Calculated properties

When Mg$_{4}$SSe$_{2}$Te (Ama2, #40) is calculated with HSE06 hybrid DFT, the cell volume is 863.4 Å³ and the number of formula units Z is 4.
We ran r2SCAN meta-GGA on ZrTiCoPd (P4mm, #99) and found that its cell volume is 62.10 Å³ and its number of atoms in the cell is 4.
When TeO2 (Aea2) is calculated with HSE06+D3(BJ), the cell volume (Z = 4) is 165.5 Å³.
We ran r²SCAN+rVV10 on In$_{4}$SeS$_{3}$ (R3m, #160) and found that its cell volume (hexagonal axes) is 1303 Å³, its number of atoms in the cell is 48 and its volume per atom is 27.15 Å³.
When Rb2NiMnCl6 (P4/mmm) is calculated with r²SCAN+U+rVV10, the cell volume (Z = 1) is 239.5 Å³.
We ran DFT (PBEsol) on CPb3 (Pmmn) and found that its cell volume (8 atoms) is 223.3 Å³.
When Zr$_{12}$Co$_{4}$C$_{11}$N (Pmmm, #47) is calculated with DFT (PBEsol), the cell volume is 355.6 Å³ and the number of formula units Z is 1.
When KCdPu2Br8 (P2/m) is calculated with r²SCAN+rVV10, the cell volume is 410.5 Å³ and the number of atoms in the cell is 12.
We ran r2SCAN meta-GGA on Y$_{2}$Ru$_{3}$RhB$_{4}$C$_{2}$ (C222, #21) and found that its cell volume is 296.4 Å³ and its number of atoms in the cell is 24.
We ran Tersoff (force field) on silica (SiO$_{2}$) (Pna2$_{1}$, #33) and found that its cell volume is 189.1 Å³ and its number of formula units Z is 4.
When Ba$_{2}$SrHf$_{2}$TiO$_{9}$ (Cmmm, #65) is calculated with PBEsol+U, the cell volume (Z = 2) is 408.2 Å³ and the volume per atom is 13.61 Å³.
We ran PET-OMat-S (machine-learned potential) on Re$_{2}$CrMn$_{3}$ (R$\bar{3}$m, #166) and found that its cell volume (hexagonal axes, 18 atoms) is 218.1 Å³ and its volume per atom is 12.12 Å³.
When La$_{5}$AsP$_{4}$ (Immm, #71) is calculated with r²SCAN+rVV10, the cell volume (20 atoms) is 560.6 Å³.
We ran r2SCAN meta-GGA on Sr$_{2}$PbNbO$_{6}$ (P4mm, #99) and found that its cell volume (10 atoms) is 153.0 Å³ and its volume per atom is 15.30 Å³.
When K$_{3}$LiNp$_{2}$S$_{6}$ (C2/m, #12) is calculated with r²SCAN+rVV10, the cell volume (24 atoms) is 609.8 Å³.
We ran HSE06 hybrid DFT on kesterite Ag$_{2}$ZnSnTe$_{4}$ and found that its cell volume is 518.9 Å³ and its number of atoms in the cell is 16.
We ran r2SCAN meta-GGA on CaCuAl (I4/mmm, #139) and found that its cell volume is 259.2 Å³ and its number of atoms in the cell is 12.
When Ag$_{3}$TiTe$_{4}$ (P$\bar{4}$3m, #215) is calculated with r2SCAN meta-GGA, the cell volume (8 atoms) is 269.9 Å³.
We ran PET-OMat-S (machine-learned potential) on V2S5 (Pmmn) and found that its cell volume is 382.0 Å³ and its number of atoms in the cell is 14.
We ran DFT (PBEsol) on KCrBr$_{3}$ (Pm$\bar{3}$m, #221) and found that its cell volume (5 atoms) is 138.2 Å³.
We ran r2SCAN meta-GGA on Rb$_{2}$MgZnSTe$_{2}$ (Cm, #8) and found that its cell volume is 459.7 Å³, its number of atoms in the cell is 14 and its volume per atom is 32.84 Å³.
We ran DFT (PBEsol) on Al$_{3}$Ga$_{5}$C$_{6}$ (Pm, #6) and found that its cell volume (14 atoms) is 167.0 Å³ and its volume per atom is 11.93 Å³.
When 14H-SiC (P3m1) is calculated with PET-OMAD-S (machine-learned potential), the cell volume is 289.8 Å³, the number of formula units Z is 14 and the volume per atom is 10.35 Å³.
We ran r2SCAN meta-GGA on PbPtPuO$_{6}$ (P$\bar{3}$1c, #163) and found that its cell volume (18 atoms) is 269.3 Å³.
When RbAg$_{2}$AuS$_{2}$ (C2/m, #12) is calculated with optB88-vdW (remark: doubtful: it relaxed to a cell whose proportions differ from the given one's by over 8%), the cell volume (Z = 2) is 330.5 Å³.
We ran r²SCAN+rVV10 on Ba$_{2}$Sc$_{2}$Ge$_{2}$O (I4/mmm, #139) and found that its cell volume (14 atoms) is 342.2 Å³ and its volume per atom is 24.44 Å³.
When Ti$_{2}$Pt (I4/mmm, #139) is calculated with DFT (PBEsol), the cell volume (6 atoms) is 93.07 Å³.
When Rb$_{2}$MoO$_{2}$S$_{2}$ (C2/c, #15) is calculated with HSE06 hybrid DFT, the cell volume is 756.5 Å³ and the number of atoms in the cell is 28.
When NbV$_{3}$Au$_{2}$ (Amm2, #38) is calculated with DFT (PBEsol), the cell volume is 180.6 Å³ and the number of atoms in the cell is 12.
We ran rVV10 on C$_{4}$S$_{6}$ (P2$_{1}$/c, #14) and found that its cell volume is 381.9 Å³ and its number of formula units Z is 2.
We ran rev-vdW-DF2 on Ag$_{2}$BrCl$_{3}$ (Pm, #6) and found that its cell volume is 149.2 Å³ and its number of atoms in the cell is 6.
When Na$_{2}$ZnSe$_{2}$ (Ibam, #72) is calculated with r²SCAN+rVV10, the cell volume is 462.4 Å³ and the number of formula units Z is 4.